First-principles data

MACE-MPA-0 (machine-learned potential) gives GeSbZr (P4/nmm) a conventional cell volume of 125.7 Å³ and a number of atoms in the cell of 6.